DFT results

* BaNiSe$_3$ [P6$_3$/mmc, No. 194]: PET-OMAD-S (machine-learned potential) unit cell volume 228.3 Å³, number of formula units Z 2
* cubic K$_3$Sb: DFT-PBEsol (remark: doubtful) unit cell volume 579.6 Å³, number of atoms in the cell 16, volume per atom 36.23 Å³
* MnU$_4$N$_8$ [P4/mmm, No. 123]: DFT-r2SCAN unit-cell volume (26 atoms) 315.4 Å³
* CaV$_2$S$_4$ [Pnma, No. 62]: DFT-r2SCAN cell volume (28 atoms) 512.0 Å³, volume per atom 18.29 Å³
* MgAg$_2$Au [Fm$\bar{3}$m, No. 225]: PET-OMAD-S (machine-learned potential) cell volume V (16 atoms) 272.0 Å³, volume per atom 17.00 Å³
* Sr$_2$Ag$_2$Al [Immm, No. 71]: MACE-MPA-0 (machine-learned potential) cell volume 277.8 Å³, number of formula units Z 2
* FeAu [P4/mmm]: GAM unit cell volume (2 atoms) 31.81 Å³, volume per atom 15.90 Å³
* cubic BaTiO$_3$: DFT-r2SCAN cell volume V (5 atoms) 63.72 Å³, volume per atom 12.74 Å³
* Co$_2$Ag$_3$ [R$\bar{3}$m, No. 166]: r2SCAN+rVV10 cell volume V (hexagonal axes, 15 atoms) 221.1 Å³, volume per atom 14.74 Å³
* bcc Mo: DFT-PBEsol unit cell volume 30.63 Å³, number of atoms in the cell 2
* Fe$_6$BSi$_2$ [P$\bar{6}$2m, No. 189]: DFT-r2SCAN unit-cell volume 96.37 Å³, number of atoms in the cell 9
* Ho2PtCu3Si4 [P-4m2]: DFT-r2SCAN volume of the unit cell 157.8 Å³, number of formula units Z 1
* Cd$_2$Nb$_2$O$_7$ [C2/m, No. 12]: MACE-MPA-0 (machine-learned potential) unit cell volume (Z = 2) 359.5 Å³
* ThB$_4$ [P4/mbm, No. 127]: DFT-r2SCAN unit cell volume (Z = 4) 217.2 Å³, volume per atom 10.86 Å³
* CsScS$_2$ [P6$_3$/mmc, No. 194]: DFT-PBEsol cell volume 197.9 Å³, number of formula units Z 2
* RhPdCuAl [F$\bar{4}$3m, No. 216]: vdW-DF-cx conventional cell volume 210.9 Å³, number of atoms in the cell 16
* In$_3$TiSn$_2$O$_6$ [C2/m, No. 12]: DFT-r2SCAN unit-cell volume (Z = 4) 720.6 Å³
* TlAlSiS$_4$ [I222, No. 23]: DFT-HSE06 cell volume 380.2 Å³, number of atoms in the cell 14
* Al6PAs3Sb2 [P3m1]: DFT-r2SCAN unit-cell volume 294.5 Å³, number of formula units Z 1
* Pd$_2$SbTe [P$\bar{6}$m2, No. 187]: DFT-r2SCAN unit cell volume 85.04 Å³, number of formula units Z 1
* SrAgI$_2$Br [C2, No. 5]: DFT-PBEsol cell volume 691.4 Å³, number of atoms in the cell 20, volume per atom 34.57 Å³
* NaPtPO$_4$ [I4/mcm, No. 140]: MACE-MPA-0+D3(BJ) (machine-learned potential) cell volume 402.2 Å³, number of formula units Z 4
* Cs$_2$AgRhF$_6$ [Fm$\bar{3}$m, No. 225]: PET-MAD-S 1.6 (machine-learned potential) unit-cell volume (Z = 4) 695.2 Å³
* K$_3$Sr$_3$P$_2$Sb [P$\bar{6}$2m, No. 189]: DFT-r2SCAN cell volume 296.9 Å³, number of atoms in the cell 9